Computed values

Task: estimate the hybrid DFT (HSE06) result for tetragonal scheelite BiVO4 in I41/a.
Answer: computed electronic band gap 3.29 eV

Task: estimate the r2SCAN and r2SCAN+rVV10 result for Ca2SnSrTe4 in P2/m, no. 10.
Answer: ε(0) 24.9

Q: What does DFT (r2SCAN) give for the 99Ru Mössbauer resonance in BRu2YZn2 in P4/mmm, no. 123?
A: The isomer shift (IS) at the Ru site relative to Ru metal is -0.32 mm/s, the Mössbauer quadrupole coupling of ruthenium is 0.93 mm/s, the electric field gradient Vzz at Ru is 12.0 ×10²¹ V/m² and the asymmetry parameter of the electric field gradient at Ru is 0.46.

Q: What does PBE0 give for the point defect In_{Sn} in rutile tin(IV) oxide in P42/mnm, no. 136?
A: The ε(1+/0) − Ev is 0.66 eV and the ε(0/1-) − Ev is 0.92 eV.

Q: What does r2SCAN+U shifted to the HSE06 gap give for Li2CeMoO4 in I-4m2?
A: The no(589 nm) is 2.06 and the refractive index n in the crystallographic c direction at λ = 589 nm is 2.03.

Q: What does r2SCAN+D3(BJ)-ATM give for a 2D slab of Nb2Te in P4/nmm, no. 129 (2L)?
A: The cleavage energy Ecl is 0.46 J/m².

Q: What does DFT (r2SCAN) give for CDyRu2Si in Cmcm, no. 63?
A: The electric field gradient Vzz at C is -2.85 ×10²¹ V/m² and the asymmetry parameter of the electric field gradient at C is 0.29.

Task: estimate the DFT (r2SCAN) result for epsilon-InNi.
Answer: EPC constant λ 0.18, Σλ_ν/λ for the three lowest phonon branches (ν = 1–3) 18 %, Tc 0.00 K, superconducting Tc from anisotropic theory 0.00 K, renormalized Sommerfeld coefficient γ0(1 + λep) 2.3 mJ/(K² mol of formula units) and Fermi-level density of states g(EF) summed over spin 0.41 per eV per atom

Q: What does hybrid DFT (HSE06) give for RbK2VF6 in P21/c?
A: The computed electronic band gap is 3.75 eV.

Q: What does DFT (r2SCAN) give for Hf2ZrAg in P4/mmm?
A: The plasma energy ħω_p is 3.25 eV, the rms Fermi velocity ⟨v_F²⟩^(1/2) is 3.44 ×10⁵ m/s, the ρ0λ product is 17.7 ×10⁻¹⁶ Ω m², the lowest free-carrier plasma energy is 2.81 eV, the ωp,max is 3.44 eV and the resistivity–mean free path product along the best axis is 15.4 ×10⁻¹⁶ Ω m².

Q: What does hybrid DFT (HSE06) give for Cd2HgS4Sn in Pmm2, no. 25?
A: The computed minimum vertical band gap is 1.830 eV.

Q: What does hybrid DFT (HSE06) give for Al4Ga2O9 in P-3c1, no. 165?
A: The computed electronic band gap is 6.67 eV.

Q: What does r2SCAN+rVV10 give for Cl5Hg2Nb in I4mm, no. 107?
A: The occupation n_5d per Hg atom is 10, the normalized first moment of the occupied Hg 5d projected density of states about EF is -6.35 eV, the occupation n_4d per Nb atom is 3.5, the occupation n_3p per Cl atom is 5.3 and the normalized first moment of the occupied Cl 3p projected density of states about EF is -4.49 eV.

Task: estimate the DFT (r2SCAN) result for LaMgZn in P-6m2, no. 187.
Answer: maximum ρλ over the transport axes 21.1 ×10⁻¹⁶ Ω m²

Task: estimate the DFT (r2SCAN) result for Mo3N6Sc(11-25) surface in P63/mcm, no. 193.
Answer: E_surf 2.76 J/m²

Q: What does r2SCAN+rVV10 and r2SCAN give for ZnIn2Se2S2 in P1?
A: The electron–LO-phonon coupling constant αe is 0.510, the binding energy of the electron polaron is 16 meV, the effective mass of the electron polaron is 0.19 m_e, the Fröhlich electron-phonon coupling parameter for holes is 1.01, the polaronic binding energy of a hole is 31 meV and the effective longitudinal optical phonon frequency is 30 meV.

Q: What does r2SCAN+D4 give for AgTe in Pmmn, no. 59?
A: The magnetic moment is 0.00 Bohr magnetons per atom.

Task: estimate the r2SCAN+rVV10 result for BrCsF2Tl2 in P21/m, no. 11.
Answer: E_f -1.91 eV per atom

Q: What does DFT (PBEsol) give for the (100) surface of U2Pd2Sn in P4/mbm (3.7 Å film)?
A: The E_surf is 1.55 J/m².

Q: What does r2SCAN+rVV10 give for Mg3O2(SeO3) in P21/c?
A: The atomic volume is 10.6 Å^3/atom.

Task: estimate the r2SCAN+U result for Co2F8InNa in Cmmm, no. 65.
Answer: E_f -2.62 eV per atom

Task: estimate the DFT (r2SCAN) result for Ba2Ga3InZn4 in P-4m2, no. 115.
Answer: electric field gradient Vzz at Ba 3.87 ×10²¹ V/m², asymmetry parameter of the electric field gradient at Ba 0.17, abs(CQ) for Ba 22.1 MHz, max. NQR freq. (Ba) 11.1 MHz, electric field gradient Vzz at In -10.3 ×10²¹ V/m² and asymmetry parameter of the electric field gradient at In 0.00

Task: estimate the DFT (r2SCAN) result for CoSc3Si2 in Pnma, no. 62.
Answer: E_f -0.70 eV per atom

Q: What does DFT (r2SCAN) give for IrPdCuGa in F-43m (at 10 GPa)?
A: The lowest Γ-point phonon frequency excluding acoustic modes (imaginary reported as negative) is 165.5 cm⁻¹.